Calculated properties

La 3d core-level photoemission in tetragonal La₂O₂Te (space group I4/mmm, no. 139) (reference: fcc lanthanum, in space group 225) was studied in r2SCAN, where its initial-state contribution to the binding energy shift equals -1.58 eV. Within r2SCAN, V_Ni[0] in CuAu-type NiPt is found to have a change in net magnetic moment per vacancy of -0.61 Bohr magnetons. rhombohedral SrCd₃Br₈ (space group R-3m, no. 166) was studied in r2SCAN+rVV10, where its cadmium 4d occupation number per atom equals 10, its mean energy of the filled cadmium 4d states measured from the valence band edge equals -6.95 eV, its bromine 4p occupation number per atom equals 5.6 and its mean energy of the filled bromine 4p states measured from the valence band edge equals -1.24 eV. tetragonal VNiRhZn (space group P4mm, no. 99) was studied in r2SCAN, where its mean net atomic charge of V from Bader analysis equals 1.12 e, its mean net atomic charge of Ni from Bader analysis equals -0.53 e, its mean net atomic charge of Rh from Bader analysis equals -0.85 e and its mean net atomic charge of Zn from Bader analysis equals 0.27 e. LaCu2Sn (space group P63/mmc) was studied in r2SCAN, where its ε″ (interband, 3 eV) equals 12 and its ε″ (interband, 5 eV) equals 7.6. triclinic CrV(PO₄)₂F₂ (space group P-1, no. 2) was studied in r2SCAN+U, where its bulk modulus divided by modulus of rigidity equals 1.47, its longitudinal speed of sound equals 6.17 km s⁻¹, its speed of sound (transverse waves) equals 3.68 km s⁻¹, its average sound velocity equals 4.07 km s⁻¹, its Debye temperature equals 535 K and its minimum lattice contribution to the thermal conductivity equals 1.5 W/mK. Within r2SCAN+rVV10, monolayer Mo₀.₂₅W₀.₇₅Se₂ stacked on monolayer MoSeTe is found to have an interlayer binding energy of 17.4 meV/Å^2, a van der Waals gap of 3.74 angstrom and an interface dipole of 0.0521 eV. Within r2SCAN, orthorhombic PtGe₂ (space group Cmce, no. 64) is found to have a formation energy of -0.24 eV per atom. Within PBEsol, tetragonal ZnAl₂SnAs₄ (space group I-42m, no. 121) is found to have an elastic modulus C13 of 50.16 GPa, an elastic modulus C33 of 97.46 GPa, an elastic modulus C44 of 46.70 GPa, a VRH Poisson's ratio of 0.272, a longitudinal acoustic velocity (polycrystalline average) of 4.944 km s⁻¹ and a speed of sound (shear waves, polycrystal) of 2.767 km s⁻¹. Within PET-MAD-S 1.6 (machine-learned potential), tetragonal Cs₂AsF₅ (space group I4mm, no. 107) is found to have a lowest zone-center optical phonon frequency (negative if imaginary) of 53.00 cm⁻¹. orthorhombic Cs₃HgCl₅ (001) (space group Pnma, no. 62) (outermost layer Cl, subsurface Cl and 2 Cs, from the bulk band edges) was studied in HSE06, where its CBM depth below vacuum equals 3.43 eV. orthorhombic AuAl (space group Pnma, no. 62) was studied in r2SCAN, where its computed E_g (with SOC) equals 0.00 eV. When AuAl (phase not stated) is measured, the band gap is 0 eV (metallic, no gap). orthorhombic CsNaVSe₃ (space group Cmcm, no. 63) was studied in r2SCAN+rVV10, where its cell volume per atom equals 29.0 Å^3/atom. Within r2SCAN+rVV10 with HSE06 band edges, Ge_Sb in orthorhombic Ca₅Ga₂Sb₆ (space group Pbam, no. 55) (4h site at (0.02, 0.4, 0.5), under the most favorable growth conditions for the defect) (remark: further charges may be stable) is found to have a defect formation energy at mid-gap of 0.26 eV. monoclinic Ca₂Cu₂Ge (space group C2/c, no. 15) was studied in r2SCAN, where its Cu–Ge nearest-neighbor distance equals 2.56 angstrom and its Ca–Cu nearest-neighbor distance equals 2.95 angstrom. orthorhombic CaB₃O₅(OH) (space group Pna2₁, no. 33) was studied in r2SCAN (remark: signs depend on the cell's orientation), where its piezoelectric constant d15 equals 5.6 pC/N, its piezoelectric constant d24 equals -0.3 pC/N, its piezoelectric constant d31 equals 0.0 pC/N, its piezoelectric constant d32 equals -1.5 pC/N and its piezoelectric constant d33 equals 4.9 pC/N.